First-principles data

r2SCAN+rVV10 with HSE06 band edges predicts that Se_Ge in Ba2GeTe2Se2 [#11] (defect formation energy minimized over growth conditions) (remark: further charges may be stable) has a ΔHf (EF = E_VBM + Eg/2) of 1.93 eV.

r2SCAN with HSE06 band edges gives V_O in BaTe4O9 [#15] (8f position, fractional coordinates 0.01, 0.5, 0.06, synthesis conditions most favouring the defect) (remark: further charges may be stable) a ΔHf (EF = E_VBM + Eg/2) of 1.44 eV.

r2SCAN with HSE06 band edges gives V_O in CaHfTi2O7 [#2] (Wyckoff 2i, x = 0.07, y = 0.22, z = 0.79, growth conditions giving the defect its lowest formation energy) (remark: further charges may be stable) a ΔHf (EF = E_VBM + Eg/2) of -2.46 eV.

r2SCAN with HSE06 band edges predicts that Ti on Ta's site in Ba2LaTaO6 [C2/m] (in the growth that favours it most) has a ΔHf (EF = E_VBM + Eg/2) of 0.13 eV.